First-principles data

scandium niobate [C2/m, #12]
functional: r²SCAN
hole effective mass along the b axis: 4.2 m0
effective hole mass along a direction tilted 16° from the normal to the a–b plane: 14 m0

NpCdBa2S5 [Cmc21, #36]
functional: r2SCAN+rVV10
hole effective mass along a: 1.6 m0
hole effective mass along the b axis: 5.4 m0
hole effective mass along [001]: 5.4 m0

Mn2Sr2O4Se [Pnma, #62]
functional: r²SCAN
hole effective mass along [001]: 0.34 m0
hole effective mass along a: 2.0 m0

CsPO2N2H4 [P43212]
functional: r²SCAN
mh* (ab plane): 4.0 m0
hole effective mass along [001]: 2.4 m0

ZnHgSe2 [I-42d, #122]
functional: r2SCAN+rVV10
mh* (ab plane): 0.63 m0
hole effective mass along [001]: 0.59 m0

NpNaGeO5 [C2/c, #15]
functional: r²SCAN
hole effective mass along the b axis: 8.1 m0
hole effective mass along a: 15 m0

ScCeCl5 [P21/m, #11]
functional: r2SCAN+U
hole effective mass along a: 4.4 m0
hole effective mass along the b axis: 11 m0

K5NpO5 [C2]
functional: r²SCAN
hole effective mass along the b axis: 3.3 m0

silicon nitride imide [Cmc21, #36]
functional: r²SCAN
hole effective mass along a: 2.1 m0
hole effective mass along [001]: 2.1 m0
hole effective mass along the b axis: 2.5 m0

V2O2CN2 [P-3m1, #164]
functional: r²SCAN
mh* (ab plane): 4.2 m0
hole effective mass along [001]: 1.2 m0

NaSr2GaP3 [C2/m]
functional: r²SCAN
hole effective mass along the b axis: 0.27 m0
hole effective mass along a: 0.51 m0
hole effective mass perpendicular to the ab plane: 48 m0

Ca3MgU2N6 [C2/m]
functional: r²SCAN
hole effective mass along the b axis: 27 m0

RbCuMnBr6 [C2]
functional: r2SCAN+U+rVV10
hole effective mass along the b axis: 9.1 m0
hole mass along an axis tilted 11° from [101]: 12 m0
hole mass along an axis tilted 13° from [10−1]: 36 m0

C16H8I2N2O2 [P21/c, #14]
functional: r2SCAN+rVV10
hole effective mass along the b axis: 2.6 m0
hole mass along an axis tilted 9° from [10−1]: 17 m0

Fr2ICl [R-3m, #166]
functional: r2SCAN+rVV10
mh* (ab plane): 4.8 m0
hole effective mass along [001]: 27 m0

WSi2O6 [C2/c, #15]
functional: r2SCAN+U
hole eff. mass (21° from a): 2.9 m0
hole effective mass along the b axis: 6.1 m0
effective hole mass along a direction tilted 21° from the normal to the a–b plane: 6.3 m0

Co2NiF6 [P42/mnm, #136]
functional: r2SCAN+U
mh* (ab plane): 15 m0
hole effective mass along [001]: 33 m0

ScCu2O4 [C2/c, #15]
functional: r²SCAN
hole effective mass at 13° from the c axis: 7.4 m0
mh at 13° to the (100) plane normal: 22 m0
hole effective mass along the b axis: 45 m0

GaBe2CuSe4 [I-42m, #121]
functional: r²SCAN
mh* (ab plane): 0.67 m0
hole effective mass along [001]: 0.83 m0

Ag3FeF8 [P1]
functional: r2SCAN+U
hole effective mass along a: 0.71 m0
hole effective mass perpendicular to the ab plane: 1.6 m0

V4Zn3CaO12 [P-1, #2]
functional: r2SCAN+U
hole mass 22° off the (010) normal: 3.6 m0
hole mass along an axis tilted 18° from [101]: 6.0 m0
hole effective mass at 27° from the c axis: 6.8 m0

KSbB2O6 [Cc]
functional: r²SCAN
hole eff. mass (6° from a): 3.6 m0
hole effective mass along the b axis: 6.5 m0
effective hole mass along a direction tilted 6° from the normal to the a–b plane: 6.8 m0

Np3LiNa4N8 [R-3m, #166]
functional: r²SCAN
mh* (ab plane): 2.4 m0
hole effective mass along [001]: 6.6 m0

PaBaK2Te4 [P2/m, #10]
functional: r2SCAN+rVV10
hole effective mass along the b axis: 19 m0

C7H8N2O2 [Cc]
functional: r2SCAN+rVV10
mh at 6° to the (100) plane normal: 1.1 m0
hole effective mass at 6° from the c axis: 12 m0

NaNbTe2 [P63/mmc]
functional: r2SCAN+rVV10
mh* (ab plane): 0.97 m0
hole effective mass along [001]: 0.63 m0

AlLa4LiO8 [Cmmm, #65]
functional: r²SCAN
hole effective mass along the b axis: 0.87 m0
hole effective mass along a: 6.2 m0
hole effective mass along [001]: 6.9 m0

Np3BiK4S8 [R-3m, #166]
functional: r2SCAN+rVV10
mh* (ab plane): 1.1 m0
hole effective mass along [001]: 29 m0

AlLi3Rb2O4 [Ibam, #72]
functional: r²SCAN
hole effective mass along the b axis: 1.7 m0
hole effective mass along a: 3.3 m0
hole effective mass along [001]: 4.6 m0

C20H8F6O6 [P-1]
functional: r2SCAN+rVV10
hole mass along an axis tilted 22° from [110]: 0.98 m0
m*h (∥ [1−10]): 2.8 m0

CdCa9O10 [C2/m, #12]
functional: r²SCAN
hole mass along an axis tilted 3° from [10−1]: 2.4 m0
hole mass along an axis tilted 3° from [101]: 3.5 m0
hole effective mass along the b axis: 7.1 m0

BiLiGe2O6 [C2/c, #15]
functional: r²SCAN
mh at 8° to the (100) plane normal: 4.2 m0
hole effective mass along the b axis: 7.3 m0
hole effective mass at 8° from the c axis: 8.2 m0